Computed values

When a Zr-site vacancy (V_Zr) in Zr3Y4O12 (P-1) (site 2i at 0.15 0.6 0.33, in the growth that favours it most) is calculated with r2SCAN with HSE06 band edges, the formation energy with Fermi level at valence band top (charge +4) is 1.95 eV, the formation energy with Fermi level at valence band top (charge +3) is 2.55 eV, the formation energy with Fermi level at valence band top (charge +1) is 4.53 eV, the formation energy with Fermi level at valence band top (charge 0) is 6.06 eV, the formation energy with Fermi level at valence band top (charge -1) is 8.05 eV and the formation energy with Fermi level at valence band top (charge -3) is 12.14 eV.
When Mn at the Sr position (Mn_Sr) in delta′-SrSiO3 (site 4e at 0.26 0.59 0.34, in the growth that favours it most) is calculated with r2SCAN with HSE06 band edges (remark: further charges may be stable), the formation energy with Fermi level at valence band top (charge -1) is 7.02 eV, the formation energy with Fermi level at valence band top (charge -2) is 12.08 eV and the formation energy with Fermi level at valence band top (charge -3) is 18.82 eV.
When C at the O position (C_O) in baddeleyite-type TaON (in the growth that favours it most) is calculated with r2SCAN with HSE06 band edges (remark: further charges may be stable), the formation energy with Fermi level at valence band top (charge +4) is -2.29 eV, the formation energy with Fermi level at valence band top (charge +3) is -0.80 eV, the formation energy with Fermi level at valence band top (charge +1) is 2.42 eV, the formation energy with Fermi level at valence band top (charge 0) is 4.25 eV and the formation energy with Fermi level at valence band top (charge -1) is 6.26 eV.
When a P-on-In antisite (P_In) in chalcopyrite GaInP2 (in the growth that favours it most) is calculated with r2SCAN with HSE06 band edges, the formation energy with Fermi level at valence band top (charge +2) is 0.19 eV, the formation energy with Fermi level at valence band top (charge +1) is 0.94 eV, the formation energy with Fermi level at valence band top (charge 0) is 2.04 eV, the formation energy with Fermi level at valence band top (charge -1) is 3.70 eV and the formation energy with Fermi level at valence band top (charge -2) is 5.76 eV.